Computed values

Within r²SCAN, Y3SiO5N in Cmc21 is found to have a magnetic moment of 0.00 μB per formula unit.
Within GGA-PBE, BiFeSc$_{2}$O$_{6}$ in R3 (remark: other calculations of this phase find no net moment) is found to have a net magnetic moment per formula unit of 5.00 μB.